compound & symmetry & method & remark & result \\
\hline
Sn$_{7}$C & P$\bar{4}$3m & PET-OMat-S (machine-learned potential) & - & unit cell volume 247.0 Å³; number of atoms in the cell 8; volume per atom 30.87 Å³ \\
Fe$_{3}$Co$_{2}$Pt & P$\bar{3}$m1 & PET-OMat-S (machine-learned potential) & - & unit cell volume (6 atoms) 74.86 Å³ \\
SrCu2SiTe4 & I222 & GGA-PBEsol & doubtful: it relaxed to a cell whose proportions differ from the given one's by over 8% & unit cell volume 441.9 Å³; number of formula units Z 2; volume per atom 27.62 Å³ \\
MnFe$_{2}$Ir$_{3}$ & P$\bar{3}$m1 & r²SCAN & - & unit cell volume 163.2 Å³; number of atoms in the cell 12 \\
Cs4TlI5 & I4 & r2SCAN+rVV10 & - & unit cell volume 1074 Å³; number of atoms in the cell 20; volume per atom 53.71 Å³ \\
Li3In & I4/mmm & GGA-PBE & - & unit cell volume 148.4 Å³; number of formula units Z 2 \\
Zn$_{5}$In$_{2}$S$_{8}$ & I$\bar{4}$m2 & PET-OMat-S (machine-learned potential) & - & unit cell volume (Z = 2) 668.6 Å³ \\
ordered Ba$_{0.5}$Ca$_{0.5}$Te & P4/mmm & MS-B86bl & - & unit cell volume 159.2 Å³; number of atoms in the cell 4 \\